{"compound": "Al2Ru", "space_group": "No. 139", "system": "under uniaxial strain of +0.75% in the [001] direction", "method": "PBEsol+DMFT", "electronic heat capacity coefficient γ [mJ/(mol K²)]": 0.591}
{"compound": "Ag2Au9In", "space_group": "P4/mmm", "method": "DFT (r2SCAN)", "energy above hull [meV/atom]": 7, "cohesive energy [eV/atom]": 3.33, "states at Fermi level [per eV per atom]": 0.28, "unenhanced Sommerfeld coefficient [mJ/(mol K²)]": 7.8, "density [g/cm³]": 16.4, "formation energy with spin-orbit coupling [eV/atom]": -0.079}
{"compound": "AuLaBaTe3", "space_group": "No. 63", "method": "DFT (PBEsol)", "lowest optical phonon at the zone centre (negative if imaginary) [cm⁻¹]": 24.19, "mean linear thermal expansion coefficient at 300 K [10⁻⁶/K]": 17.62, "mean Grüneisen parameter at 300 K": 1.578, "heat capacity at constant pressure at 300 K [J/(mol K)]": 150.78, "entropy at 298.15 K [J/(mol K)]": 300.36}
{"compound": "LiSrSb", "space_group": "Pnma", "method": "r2SCAN+rVV10", "isochoric heat capacity (50 K) [J/(mol K)]": 27.9, "isochoric heat capacity (100 K) [J/(mol K)]": 48.9, "isochoric heat capacity (200 K) [J/(mol K)]": 64.8, "isochoric heat capacity (298 K) [J/(mol K)]": 69.9, "isochoric heat capacity (600 K) [J/(mol K)]": 73.5, "isochoric heat capacity (1000 K) [J/(mol K)]": 74.4}
{"compound": "Pd4Cu3Sn", "space_group": "P4/mmm", "method": "DFT (r2SCAN)", "energy above hull [meV/atom]": 15, "cohesive energy [eV/atom]": 4.20, "states at Fermi level [per eV per atom]": 0.28, "unenhanced Sommerfeld coefficient [mJ/(mol K²)]": 5.20, "density [g/cm³]": 10.7, "formation energy with spin-orbit coupling [eV/atom]": -0.283}
{"compound": "Hf2NiSi2", "space_group": "P4/mbm", "method": "DFT (r2SCAN)", "energy above hull [meV/atom]": 115, "cohesive energy [eV/atom]": 6.13, "states at Fermi level [per eV per atom]": 0.36, "unenhanced Sommerfeld coefficient [mJ/(mol K²)]": 4.25, "density [g/cm³]": 10.1, "formation energy with spin-orbit coupling [eV/atom]": -0.785}
{"compound": "CuNi2Mn", "space_group": "No. 123", "method": "DFT (r2SCAN)", "energy above hull [meV/atom]": 68, "cohesive energy [eV/atom]": 4.21, "states at Fermi level [per eV per atom]": 0.46, "unenhanced Sommerfeld coefficient [mJ/(mol K²)]": 4.32, "density [g/cm³]": 8.48}
{"compound": "Ga6Pt4Sr", "space_group": "No. 187", "method": "DFT (r2SCAN)", "energy above hull [meV/atom]": 8, "cohesive energy [eV/atom]": 4.54, "states at Fermi level [per eV per atom]": 0.38, "unenhanced Sommerfeld coefficient [mJ/(mol K²)]": 9.8, "density [g/cm³]": 11.19, "formation energy with spin-orbit coupling [eV/atom]": -0.747}